Calculated properties

| compound | space group | theory | remark | result |
|---|---|---|---|---|
| Ti1 W3 | Fm-3m | PET-OMAD-S (machine-learned potential) | - | lowest optical phonon at the zone centre (negative if imaginary) 146.3 cm⁻¹; mean linear thermal expansion coefficient at 300 K 5.587 10⁻⁶/K; mean Grüneisen parameter at 300 K 1.613; heat capacity at constant pressure at 300 K 94.44 J/(mol K); entropy at 298.15 K 129.40 J/(mol K) |
| C1 N1 Zr2 | R-3m | PBEsol | - | entropy at 298.15 K 70.32 J/(mol K) |
| As4 Hf1 Ni4 | I41/amd | PET-OMat, harmonic, on a structure that the potential relaxed and DFT didn't | - | ratio of the lowest phonon gap's upper edge to its lower (1 if there is no gap) by a learned potential 1; zero-point energy by a learned potential 30.5 meV per atom; vibrational entropy at 298 K by a learned potential 306.9 J/(mol K) |
| amorphous Si0.13B0.78H0.09 (1.985 g/cm3) | - | r2SCAN+rVV10 | a learned potential made the glass | vibrational entropy at 300 K 1.078 k_B per atom; zero-point energy 121 meV/atom |
| B2 Cu1 O6 Sr2 | C2/m | r²SCAN | - | isochoric heat capacity (50 K) 35 J/(mol K); isochoric heat capacity (100 K) 91 J/(mol K); isochoric heat capacity (200 K) 153 J/(mol K); isochoric heat capacity (298 K) 188 J/(mol K); isochoric heat capacity (600 K) 239 J/(mol K); isochoric heat capacity (1000 K) 260 J/(mol K) |
| P4 V1 W1 | Cm | r²SCAN | - | energy above hull 10 meV/atom; cohesive energy 4.89 eV/atom; states at Fermi level 0.32 per eV per atom; unenhanced Sommerfeld coefficient 4.50 mJ/(mol K²); density 6.97 g/cm³; formation energy with spin-orbit coupling -0.519 eV/atom |
| Co1 Sn6 Y2 | Cmmm | r²SCAN | - | energy above hull 15 meV/atom; cohesive energy 4.03 eV/atom; states at Fermi level 0.40 per eV per atom; unenhanced Sommerfeld coefficient 8.37 mJ/(mol K²); density 7.25 g/cm³; formation energy with spin-orbit coupling -0.412 eV/atom |
| Cl1 F1 Na6 O8 S2 | Fm-3m | r²SCAN | - | isochoric heat capacity (50 K) 72 J/(mol K); isochoric heat capacity (100 K) 184 J/(mol K); isochoric heat capacity (200 K) 286 J/(mol K); isochoric heat capacity (298 K) 337 J/(mol K); isochoric heat capacity (600 K) 405 J/(mol K); isochoric heat capacity (1000 K) 430 J/(mol K) |